Task: estimate the r2SCAN meta-GGA result for RbZn4As3 (P4/mmm).
Answer: heat capacity C_v at 50 K 91.2 J/(mol K), heat capacity C_v at 100 K 152.0 J/(mol K), heat capacity C_v at 200 K 184.8 J/(mol K), heat capacity C_v at 298 K 192.8 J/(mol K), heat capacity C_v at 600 K 197.6 J/(mol K) and heat capacity C_v at 1000 K 199.2 J/(mol K)

Task: estimate the r²SCAN+U result for Co3FeO8 (Cc, No. 9).
Answer: heat capacity C_v at 50 K 14 J/(mol K), heat capacity C_v at 100 K 56 J/(mol K), heat capacity C_v at 200 K 150 J/(mol K), heat capacity C_v at 298 K 210 J/(mol K), heat capacity C_v at 600 K 271 J/(mol K) and heat capacity C_v at 1000 K 289 J/(mol K)

In experiments on Ca(OH)2 (P-3m1), the heat capacity is 84.52 J/(mol K) (298 K).
Q: What does r2SCAN meta-GGA give for Ca(OH)2 (C2/c, No. 15)?
A: The heat capacity C_v at 50 K is 9.0 J/(mol K), the heat capacity C_v at 100 K is 32.5 J/(mol K), the heat capacity C_v at 200 K is 64.5 J/(mol K), the heat capacity C_v at 298 K is 81.0 J/(mol K), the heat capacity C_v at 600 K is 99.0 J/(mol K) and the heat capacity C_v at 1000 K is 107.0 J/(mol K).

Task: estimate the r2SCAN meta-GGA result for RuAsTe (P21/c, No. 14).
Answer: heat capacity C_v at 50 K 15.3 J/(mol K), heat capacity C_v at 100 K 43.5 J/(mol K), heat capacity C_v at 200 K 64.2 J/(mol K), heat capacity C_v at 298 K 69.9 J/(mol K), heat capacity C_v at 600 K 73.5 J/(mol K) and heat capacity C_v at 1000 K 74.4 J/(mol K)

Q: What does r2SCAN meta-GGA give for Co6GaAl5 (Cmmm, No. 65)?
A: The heat capacity C_v at 50 K is 23 J/(mol K), the heat capacity C_v at 100 K is 109 J/(mol K), the heat capacity C_v at 200 K is 220 J/(mol K), the heat capacity C_v at 298 K is 259 J/(mol K), the heat capacity C_v at 600 K is 288 J/(mol K) and the heat capacity C_v at 1000 K is 295 J/(mol K).

Task: estimate the r2SCAN meta-GGA result for ZnCo2Te4 (Fd-3m).
Answer: heat capacity C_v at 50 K 53.9 J/(mol K), heat capacity C_v at 100 K 115.5 J/(mol K), heat capacity C_v at 200 K 155.4 J/(mol K), heat capacity C_v at 298 K 165.2 J/(mol K), heat capacity C_v at 600 K 172.2 J/(mol K) and heat capacity C_v at 1000 K 173.6 J/(mol K)

Q: What does r²SCAN+U give for Co2(OH)3Br (C2/m, No. 12)?
A: The heat capacity C_v at 50 K is 29.7 J/(mol K), the heat capacity C_v at 100 K is 68.4 J/(mol K), the heat capacity C_v at 200 K is 117.9 J/(mol K), the heat capacity C_v at 298 K is 146.7 J/(mol K), the heat capacity C_v at 600 K is 181.8 J/(mol K) and the heat capacity C_v at 1000 K is 196.2 J/(mol K).

Q: What does r2SCAN meta-GGA give for Pr2SiO4(CN2) (P-1, No. 2)?
A: The heat capacity C_v at 50 K is 30 J/(mol K), the heat capacity C_v at 100 K is 79 J/(mol K), the heat capacity C_v at 200 K is 140 J/(mol K), the heat capacity C_v at 298 K is 173 J/(mol K), the heat capacity C_v at 600 K is 217 J/(mol K) and the heat capacity C_v at 1000 K is 235 J/(mol K).

Task: estimate the r2SCAN meta-GGA result for Sm4N2S3 (C2/m, No. 12).
Answer: heat capacity C_v at 50 K 53.1 J/(mol K), heat capacity C_v at 100 K 116.1 J/(mol K), heat capacity C_v at 200 K 174.6 J/(mol K), heat capacity C_v at 298 K 197.1 J/(mol K), heat capacity C_v at 600 K 216.9 J/(mol K) and heat capacity C_v at 1000 K 221.4 J/(mol K)

Q: What does r2SCAN meta-GGA give for IrGeP (Pmn21)?
A: The heat capacity C_v at 50 K is 12.3 J/(mol K), the heat capacity C_v at 100 K is 34.8 J/(mol K), the heat capacity C_v at 200 K is 57.6 J/(mol K), the heat capacity C_v at 298 K is 66.0 J/(mol K), the heat capacity C_v at 600 K is 72.3 J/(mol K) and the heat capacity C_v at 1000 K is 73.8 J/(mol K).

Task: estimate the r²SCAN+rVV10 result for C6H8N2 (P21/c, No. 14).
Answer: heat capacity C_v at 50 K 32 J/(mol K), heat capacity C_v at 100 K 61 J/(mol K), heat capacity C_v at 200 K 101 J/(mol K), heat capacity C_v at 298 K 138 J/(mol K), heat capacity C_v at 600 K 232 J/(mol K) and heat capacity C_v at 1000 K 301 J/(mol K)

Task: estimate the r2SCAN meta-GGA result for NaEuCu2F8 (I422, No. 97).
Answer: heat capacity C_v at 50 K 53 J/(mol K), heat capacity C_v at 100 K 133 J/(mol K), heat capacity C_v at 200 K 223 J/(mol K), heat capacity C_v at 298 K 258 J/(mol K), heat capacity C_v at 600 K 288 J/(mol K) and heat capacity C_v at 1000 K 295 J/(mol K)